First-principles data

* MgZn5S4Se2 in P3m1: MACE-MPA-0+D3(BJ) (machine-learned potential) cell volume V (12 atoms) 252.9 Å³
* rhombohedral InBAs2 in R3m: LDA unit cell volume (hexagonal axes) 239.9 Å³, number of formula units Z 3, volume per atom 19.99 Å³
* rutile-type nickelous fluoride: BLYP cell volume V 70.92 Å³, number of formula units Z 2, volume per atom 11.82 Å³
* tetragonal Ni3Co3Fe2 in P-4m2: PBEsol cell volume (Z = 1) 84.53 Å³
* NbCo2B4 in Immm: r²SCAN unit cell volume (Z = 2) 117.3 Å³
* trigonal IrKS2 in P-3m1: PBEsol unit cell volume 79.67 Å³, number of atoms in the cell 4
* tetragonal Ga6Ni2Co3Rh in I4/mmm: r²SCAN unit cell volume 293.2 Å³, number of formula units Z 2, volume per atom 12.22 Å³
* orthorhombic Pt3NiCo4B4 in Amm2: PBEsol conventional cell volume (24 atoms) 238.6 Å³
* Au3CuIn in Pmmn: PET-MAD-S 1.6 (machine-learned potential) volume of the conventional unit cell (10 atoms) 184.5 Å³
* orthorhombic AlBeBO4 in Pnma: r²SCAN volume of the conventional unit cell 205.5 Å³, number of atoms in the cell 28
* triclinic C3H4KN9O3 in P-1: r2SCAN+rVV10 cell volume (Z = 4) 872.8 Å³
* orthorhombic SnTeSe in Pmn2_1: r²SCAN unit cell volume 191.3 Å³, number of atoms in the cell 6
* orthorhombic SrSi (strontium monosilicide) in Cmcm: PBEsol unit cell volume (Z = 4) 213.8 Å³
* Bi4NO4Br in C2/m: PBEsol unit cell volume (20 atoms) 357.6 Å³
* Pb2GeSe2Te in P3m1: HSE06 unit-cell volume 173.9 Å³, number of atoms in the cell 6, volume per atom 28.98 Å³
* monoclinic Ti3ZrO8 in P2: PBE unit cell volume 132.3 Å³, number of formula units Z 1